Calculated properties

MoScBiO6(0001) surface (P-31c, No. 163), terminated by a half-occupied layer of Bi, with 3 O beneath
functional: r²SCAN
γ_surf: 0.29 J/m2

Cs4BeBiAs (P21/m), (110) surface
functional: r²SCAN+rVV10
γ_surf: 0.21 J/m2

Fe4Ir (I4/m), (001) surface
functional: r²SCAN
γ_surf: 2.72 J/m2

Zn4PdPt(1 0 0) surface (C2/m, No. 12), 12.2 Å film
functional: r²SCAN
γ_surf: 1.03 J/m2

CuBSe2 (P-4m2), (110) surface
functional: r²SCAN+rVV10
γ_surf: 0.41 J/m2

Bi4Y2O8Te(0 0 1) surface (I4/mmm, No. 139)
functional: r²SCAN+rVV10
remark: may be polar
γ_surf: 0.79 J/m2

Pd2ScB(11-22) surface (P6_222, No. 180)
functional: r²SCAN
γ_surf: 1.82 J/m2

InHf2(3 1 0) surface (I4/mcm, No. 140)
functional: r²SCAN+rVV10
γ_surf: 1.86 J/m2

K4Sr3Bi(CO3)4SeF3 (Pmm2), (010) surface
functional: r²SCAN+rVV10
γ_surf: 0.15 J/m2

alpha-W2ZrO8(1 1 1) surface
functional: r²SCAN
γ_surf: 0.61 J/m2

Al4ZnCa3O10(0 1 0) surface (Pca2_1, No. 29)
functional: r²SCAN
γ_surf: 1.48 J/m2

V6NiGe (Pm-3), (221) surface
functional: GGA-PBEsol
γ_surf: 2.82 J/m2

Al5NiRh2Ru2(1 1 0) surface (P4mm, No. 99), 4.2 Å film
functional: HSE
remark: doubtful: it includes the strain energy of another functional's geometry
γ_surf: 2.41 J/m2

L10 GaTi(1 0 0) surface
functional: r²SCAN
γ_surf: 1.91 J/m2

Zn2HgSSe2(1 0 0) surface (I-4m2, No. 119), 8.0 Å film
functional: DFT-LDA
remark: doubtful: it includes the strain energy of another functional's geometry
γ_surf: 0.42 J/m2

Rb2Mg2S3 (C2/m), (001) surface
functional: r²SCAN
γ_surf: 0.21 J/m2

AlCo2Mn5(1 1 2) surface (P4/mmm, No. 123)
functional: r²SCAN
γ_surf: 2.08 J/m2

alpha-Nb2C(2 1 2) surface (Pnma, No. 62)
functional: r²SCAN
γ_surf: 3.06 J/m2

Hf5Sc5Ge6(2 1 1) surface (Amm2, No. 38)
functional: r²SCAN
γ_surf: 1.54 J/m2

Cu3SbTe4(2 1 3) surface (I-42m, No. 121)
functional: r²SCAN+rVV10
γ_surf: 0.46 J/m2

GaSm3O6(2 2 1) surface (Cmc2_1, No. 36)
functional: r²SCAN
remark: may be polar
γ_surf: 1.21 J/m2

Zr2Hf(10-11) surface (P6/mmm, No. 191), 10.0 Å film
functional: r²SCAN
γ_surf: 1.95 J/m2

Cu4Y5La(1 2 0) surface (P4/m, No. 83)
functional: r²SCAN
γ_surf: 1.06 J/m2

Hf5Si3N(10-11) surface (P6_3/mcm, No. 193)
functional: r²SCAN
γ_surf: 2.17 J/m2

CuGaTeS (Cc), (110) surface
functional: r²SCAN
γ_surf: 0.44 J/m2

ZnNi2Co(10-10) surface (R-3m, No. 166), 4.3 Å film
functional: GGA-PBEsol
γ_surf: 2.17 J/m2

TaPdPt2 (Pmmn), (102) surface
functional: r²SCAN
γ_surf: 2.31 J/m2

MnGeP2 (I-42d), (213) surface
functional: r²SCAN
remark: may be polar
γ_surf: 1.06 J/m2

PdNb3S6(11-20) surface (R-3, No. 148), 11.6 Å film
functional: GGA-PBEsol
γ_surf: 0.54 J/m2

NaNbO3 (Pna21), (010) surface
functional: r²SCAN
γ_surf: 1.11 J/m2

C14H20CoCuN4O12(1 0 0) surface (P-1, No. 2), O-terminated, with H and HO beneath
functional: r²SCAN+rVV10
γ_surf: 0.29 J/m2

Cs3H2F(0 0 1) surface (Immm, No. 71), 19.6 Å film
functional: SCAN+rVV10
remark: doubtful: it includes the strain energy of another functional's geometry
γ_surf: 0.28 J/m2